* NiRhAl2 (#225): r²SCAN unit cell volume 201.8 Å³, number of formula units Z 4
* MoC (#63): r2SCAN-L unit cell volume 90.60 Å³, number of formula units Z 4
* CaFe2SnO6 (#15): r²SCAN unit cell volume 508.8 Å³, number of formula units Z 4
* Ca2Au2Pb (#127): PET-OMAD-S (machine-learned potential) unit cell volume (10 atoms) 241.3 Å³, volume per atom 24.13 Å³
* Ta4InC2As (P-6m2): MS-B86bl unit cell volume 118.4 Å³, number of atoms in the cell 8
* TaGe (#216): GGA-PBE unit cell volume 201.1 Å³, number of atoms in the cell 8
* LiCrMo2O8 (P2): r2SCAN+U unit cell volume (12 atoms) 129.4 Å³, volume per atom 10.78 Å³
* Na4WO5 (I4): AM05 unit cell volume 259.3 Å³, number of atoms in the cell 20, volume per atom 12.97 Å³
* Ti4FePd3 (#123): r²SCAN unit cell volume (Z = 1) 119.7 Å³, volume per atom 14.96 Å³
* GeSi3 (P-6m2): r²SCAN unit cell volume 165.4 Å³, number of formula units Z 2
* AsSb3Se4Te2 (#160): rVV10 unit cell volume (hexagonal axes, Z = 3) 867.1 Å³
* B4N2PAs (P3m1): TM unit cell volume 73.00 Å³, number of atoms in the cell 8
* In2AlN3 (#36): PET-OMat-S (machine-learned potential) unit cell volume 335.6 Å³, number of atoms in the cell 24
* Li23TlNb8O32 (#8): HSE unit cell volume 1272 Å³, number of atoms in the cell 128
* CeIr2B2 (#139): r²SCAN unit cell volume (10 atoms) 149.6 Å³
* Rb2CuAuC4 (#47): r²SCAN unit cell volume (Z = 1) 206.3 Å³, volume per atom 25.79 Å³